{"compound": "rhombohedral InCl", "space_group": "#160", "method": "r2SCAN+rVV10", "ρ_calc [g/cc]": 3.91, "ΔE vs. competing phases [meV/atom]": 131, "cohesion energy [eV/atom]": 2.86, "experiment": "InCl (P213): density 4180 kg/m³ (298 K), cohesive energy 2.95 eV per atom"}
{"compound": "orthorhombic InTlRb2H4", "space_group": "#38", "method": "hybrid DFT (HSE06)", "net magnetization [Bohr magnetons per atom]": 0.0}
{"compound": "rhombohedral ZrKS2", "space_group": "#166", "method": "r2SCAN+rVV10, from the optical spectrum", "free-carrier plasma frequency ω_p [eV]": 3.71}
{"compound": "tetragonal Tc2TbSi2", "space_group": "#139", "system": "(001) slab", "method": "DFT (r2SCAN)", "WF [eV]": 2.7}
{"compound": "KZnSb", "space_group": "P-6m2", "system": "+1.5% biaxial strain in the (0001) plane", "method": "DFT-PBEsol", "lattice strain perpendicular to the (0001) planes [%]": -0.435}
{"compound": "Tl4PbO3", "space_group": "P3m1", "method": "DFT (r2SCAN)", "ρ_calc [g/cc]": 9.62, "ΔE vs. competing phases [meV/atom]": 85}
{"compound": "cubic SnTe", "space_group": "#221", "method": "HSEsol", "ρ_calc [g/cc]": 7.55, "ΔE vs. competing phases [meV/atom]": 262, "experiment": "SnTe (Fm-3m): density 6.44 g/cm³"}
{"compound": "orthorhombic BaGeOS2", "space_group": "#40", "method": "r2SCAN+rVV10", "net magnetization [Bohr magnetons per atom]": 0.0}